tetragonal KClF in I4/mmm
functional: HSE03
volume of the conventional unit cell: 274.0 Å³
number of atoms in the cell: 12

NbV26N27 in P-6m2
functional: r2SCAN meta-GGA
unit cell volume (54 atoms): 463.9 Å³

tetragonal RuPt4Pd in P4/mmm
functional: HSE12
remark: doubtful: the cells may be in different spin or electronic states, so their differences needn't come from the stated change
unit cell volume: 88.17 Å³
number of formula units Z: 1

rhombohedral Li16Ta2N8O in R-3
functional: DFT (PBE)
unit cell volume (hexagonal axes, 81 atoms): 788.9 Å³

MnCd2S3 in I-4m2
functional: MACE-MPA-0 (machine-learned potential)
unit cell volume (12 atoms): 296.8 Å³

Th3Os in Cmcm
functional: r2SCAN meta-GGA
volume of the unit cell: 451.4 Å³
number of atoms in the cell: 16

orthorhombic Lu2O3 (lutetium sesquioxide) in Cmcm
functional: DFT (PBEsol)
unit cell volume (Z = 4): 248.8 Å³
volume per atom: 12.44 Å³

hafnium indium carbide MAX phase in P63/mmc
functional: r2SCAN meta-GGA
volume of the unit cell (Z = 2): 140.8 Å³
volume per atom: 17.59 Å³

hexagonal BaCaP2 in P-6m2
functional: DFT (PBEsol)
conventional cell volume: 112.0 Å³
number of formula units Z: 1

tetragonal MgAlGaSnAs4 in I-4
functional: SevenNet-l3i5+D3(BJ) (machine-learned potential)
unit cell volume: 402.7 Å³
number of formula units Z: 2

tetragonal MgBe2Si2 in I4/mmm
functional: r2SCAN meta-GGA
unit cell volume: 139.7 Å³
number of formula units Z: 2

cubic U2CoOs in P213
functional: r2SCAN meta-GGA
unit cell volume (Z = 4): 266.1 Å³

orthorhombic Zn2PN3 in Cmce
functional: PET-OMAD-S (machine-learned potential)
volume of the conventional unit cell (48 atoms): 480.7 Å³

B2 plutonium selenide
functional: SevenNet-0 (machine-learned potential)
conventional cell volume: 46.58 Å³
number of atoms in the cell: 2

triclinic Ba2Se3 in P-1
functional: HSE06 hybrid DFT
unit cell volume (5 atoms): 170.6 Å³

cubic barium metastannate
functional: DFT (PBEsol)
unit-cell volume: 70.70 Å³
number of formula units Z: 1